Computed values

HSE06 gives Rb2KNaI4 (P2/m) a calculated band gap of 4.77 eV. r²SCAN gives AlPd2Y (No. 194) an absorption of a small sphere in water (400 to 700 nm) of 29 μm²/μm³ and an absorption of a small sphere in water (700 to 1350 nm) of 4.2 μm²/μm³. r2SCAN+rVV10 shifted to the HSE06 gap gives InScCs2I6 (No. 225) a direct absorption at 589 nm of 0.00 per μm and an efficiency of an ideal solar cell 0.5 μm thick by direct absorption of 8.0 %. HSE06 predicts that Bi2Sb4O13 (C2/c) has a calculated least direct gap of 1.85 eV and a calculated band gap with spin-orbit coupling of 1.90 eV. r²SCAN predicts that V2PmCs3O8 (No. 164) (remark: 4f levels left out) has an energy above hull of 0.0 meV/atom and a density of 4.65 g/cm³. PBEsol predicts that Ni2NbSi2 (No. 127) has a lowest optical phonon at the zone centre (negative if imaginary) of 77.32 cm⁻¹, a resistivity from phonons at 300 K (in the basal plane) of 48.05 μΩ cm, a resistivity from phonons at 300 K (along c) of 19.20 μΩ cm, an electron-phonon coupling constant λ of 0.619 and an electrons' mean free path at 300 K of 4.295 nm. r2SCAN+rVV10 and r2SCAN gives Te2SO7 (No. 31) a hole Frohlich coupling of 5.00, a hole polaron binding of 299 meV and a mean longitudinal polar phonon of 55 meV. optB88-vdW predicts that HfZr2Cu (P4/mmm) has a lowest optical phonon at the zone centre (negative if imaginary) of 93.94 cm⁻¹. r2SCAN+SOC gives mobile holes (h⁺) in LiH2PO4 (No. 33) (remark: The holes are so heavy that they may hop rather than move in bands, which the calculation assumes) a highest power factor over relaxation time (300 K) of 18 ×10¹⁰ W/(m K² s), a highest power factor over relaxation time (600 K) of 24 ×10¹⁰ W/(m K² s) and a highest power factor over relaxation time (900 K) of 24 ×10¹⁰ W/(m K² s). r2SCAN+rVV10 predicts that CdIn2Te3Se (P1) has an energy above hull of 7 meV/atom, a cohesive energy of 2.93 eV/atom, a density of 5.67 g/cm³ and a formation energy with spin-orbit coupling of -0.522 eV/atom. r2SCAN+U+rVV10 predicts that NiRbBr3 (No. 194) has a highest phonon frequency of 226 cm-1, a mean phonon frequency of 106 cm-1, a Debye temperature of the mean phonon frequency of 203 K, a widest phonon gap of 13 cm-1, a zero point energy of 19.6 meV/atom and an isochoric specific heat at 298 K of 0.316 J/(g K). r²SCAN gives NiTmGe2 (No. 63) an elastic constant (C11) of 152 GPa, an elastic constant (C12) of 86.7 GPa, an elastic constant (C13) of 76.7 GPa, an elastic constant (C22) of 174 GPa, an elastic constant (C23) of 121 GPa and an elastic constant (C33) of 146 GPa.